Calculated properties

Compound, Space group, Case, Method, Remark, Result
Gd2Zr2O7, C2/m, at 600 K, r²SCAN, -, lattice thermal conductivity within one 100 nm grain (a) 2.5 W/(m K); lattice thermal conductivity within one 100 nm grain (b) 2.0 W/(m K); lattice thermal conductivity within one 100 nm grain (c) 2.0 W/(m K)
YWO4, "I4_1/a, tetragonal", at 12 GPa, r²SCAN, -, volume 11 Å³ per atom
Bi2Te7Cl8, "P-1, triclinic", -, r2SCAN+rVV10, -, gap slope with pressure -8.1 meV/GPa; computed gap slope with log volume 0.18 eV; computed least direct gap slope with log volume 0.17 eV; hydrostatic bulk modulus 22.4 GPa
Zr2NbPt9, "P4/mmm, tetragonal", -, HSE, "doubtful: the average over energy may be far from the value at the Fermi level itself, and can even change the other way", density of states within about 0.4 eV of the Fermi level 0.489 states/eV per atom
Sr2Mo3As3, "P-6m2, hexagonal", -, r²SCAN, -, permittivity at 633 nm (ε1) 15; permittivity at 633 nm (ε2) 15
HfMn2Al10, "Cmcm, orthorhombic", -, r²SCAN, -, quadrupole coupling size (Mn) 11.8 MHz; highest NQR line (Mn) 3.39 MHz
ZnBe4Te5(11-20), "R3m, rhombohedral", -, r2SCAN+rVV10, -, surface energy 0.5 J/m²
InHf2(PO4)3, "R-3c, rhombohedral", -, r²SCAN, -, "electrons per atom (filled shells, In 5s) 1.9; band centre from the valence band top (filled shells, In 5s) -0.84 eV; electrons per atom (filled shells, In 5p) 0.4; band centre from the valence band top (filled shells, In 5p) -3.60 eV; electrons per atom (filled shells, Hf 5d) 1.7; band centre from the valence band top (filled shells, Hf 5d) -4.76 eV"